DFT results

Crystal; Symmetry; Theory; Remark; Result
Ti3GeO8; C222; DFT-r2SCAN; -; "conventional cell volume (Z = 2) 268.3 Å³; volume per atom 11.18 Å³"
ZnMg3Se4; Pmn2_1, #31; r2SCANh; -; "cell volume 405.8 Å³; number of formula units Z 2"
Hg5As2I4; I-4, #82; r2SCAN+rVV10; -; "unit cell volume 761.9 Å³; number of formula units Z 2"
W2KP3; P6_3/mmc, #194; DFT-PBE; -; cell volume V (12 atoms) 217.0 Å³
Au2Cu2Mo; P-3m1, #164; DFT-r2SCAN; -; unit-cell volume (5 atoms) 75.53 Å³
GaAuHf; F-43m, #216; DFT-r2SCAN; -; "volume of the conventional unit cell (12 atoms) 241.2 Å³; volume per atom 20.10 Å³"
chalcopyrite NaPN2; I-42d, #122; DFT-PBEsol; -; unit cell volume (16 atoms) 172.9 Å³
NaSbO3; Pm-3m, #221; DFT-PBE; -; conventional cell volume (5 atoms) 62.18 Å³
CaLa2Ir; R3m; optB88-vdW; -; "unit-cell volume (hexagonal axes) 423.6 Å³; number of atoms in the cell 12; volume per atom 35.30 Å³"
WMoSe4; P-6m2; GFN1-xTB (tight binding); doubtful: it relaxed to a cell whose proportions differ from the given one's by over 8%; "unit-cell volume (6 atoms) 116.1 Å³; volume per atom 19.35 Å³"
GaAgCuSc; F-43m, #216; DFT-r2SCAN; -; unit cell volume (Z = 4) 257.0 Å³
Mo2W2S5Te3; P3m1, #156; r2SCAN+D3(BJ); -; "unit cell volume 244.4 Å³; number of atoms in the cell 12; volume per atom 20.37 Å³"
NiPt2CoSi4; Pm, #6; MACE-MPA-0 (machine-learned potential); -; "volume of the unit cell 108.4 Å³; number of atoms in the cell 8; volume per atom 13.55 Å³"
Pd5Ta; C2/m, #12; DFT-PBEsol; -; conventional cell volume (Z = 2) 177.8 Å³
BiGaPd2Hf2; P-4m2, #115; DFT-HSE06; -; unit cell volume (Z = 1) 123.1 Å³
CrB-type CoY; -; rev-vdW-DF2; -; "unit-cell volume 155.7 Å³; number of formula units Z 4; volume per atom 19.46 Å³"